Computed values

| formula | space group | system | theory | magnetic moment [μ_B/atom] |
|---|---|---|---|---|
| CsB2C4N | C2/c | - | r2SCAN+rVV10 | 0.00 |
| Mn5S6 | C2/m | - | r²SCAN | 0.00 |
| triclinic AlNb2ScTe6 | P-1 | - | r2SCAN+rVV10 | 0.00 |
| rhombohedral O6ScSr2Te | R-3 | - | r²SCAN | 0.00 |
| orthorhombic In2O5V (001) | Cmcm | 15.4 Å thick layer | r²SCAN | 0.12 |
| orthorhombic Al4CrZr | Pmma | - | r²SCAN | 0.00 |
| monoclinic B6C8Mg3 | C2/c | - | r²SCAN | 0.00 |
| MnVWO6 | P-1 | - | r2SCAN+U | 0.00 |
| tetragonal NSc2 | I41/amd | - | r²SCAN | 0.25 |
| orthorhombic Al2NiPd2Zn | Pmc21 | - | r²SCAN | 0.00 |
| tetragonal O4Rb4Si | I-4 | - | r²SCAN | 0.00 |
| CNb2S MAX phase | P63/mmc | - | r²SCAN | 0.00 |